Ag<sub>3</sub>O<sub>4</sub>P (Pmn2<sub>1</sub>)
functional: r2SCAN
field gradient Vzz (P): -0.60 ×10²¹ V/m²
field gradient's asymmetry (P): 0.29

AgGa<sub>10</sub>La<sub>2</sub> (I4/mmm)
functional: r2SCAN
plasma frequency: 4.50 eV
rms Fermi velocity: 7.65 ×10⁵ m/s
resistivity times mean free path: 20.4 ×10⁻¹⁶ Ω m²
lowest plasma frequency: 1.94 eV
highest plasma frequency: 5.33 eV
resistivity times mean free path along best axis: 14.7 ×10⁻¹⁶ Ω m²

B<sub>6</sub>Ni<sub>20</sub>Sn<sub>3</sub> (Fm-3m)
functional: r2SCAN
field gradient Vzz (B): 0.39 ×10²¹ V/m²
field gradient's asymmetry (B): 0.00
quadrupole coupling size (B): 0.382 MHz
highest NQR line (B): 0.191 MHz

B<sub>2</sub>CoNb<sub>2</sub> (P4/mbm)
functional: r2SCAN
reflectance (450 nm): 52 %
reflectance (550 nm): 51 %
reflectance (633 nm): 53 %
reflectance (650 nm): 54 %

BO<sub>3</sub>V (P2<sub>1</sub>/m)
functional: r2SCAN+U
elastic constant (C46): 0.4 GPa

Mg2GeSe4 (Pnma), Mg vacancy, site 4c at 0.23 0.25 0.5
functional: r2SCAN with HSE06 band edges
remark: further charges may be stable
emission width at 300 K (electron capture at charge -1): 0.35 eV

MgNi<sub>2</sub>Pd<sub>5</sub> (P4/mmm)
functional: r2SCAN
density: 9.92 g/cm³
energy above competing phases: 36 meV/atom
cohesive energy: 4.15 eV/atom
states at Fermi level: 0.69 per eV per atom

BiNi<sub>2</sub>O<sub>4</sub> (Fd-3m)
functional: r2SCAN+U
shear modulus: 30.6 GPa
Young's modulus: 86.4 GPa
Poisson ratio: 0.41
density: 7.67 g/cm³
hydrostatic bulk modulus: 158 GPa
universal anisotropy index: 0.31